First-principles data

[RPBE] (111) Cu2 Gd1 O4 surface in C2/c, No. 15, slab: large: H2O adsorption energy (RPBE) = -0.62 eV, NH3 adsorption energy (RPBE) = -0.69 eV, difference in adsorption energies ΔΔE_ads(H2O − NH3) at the RPBE level = 0.065 eV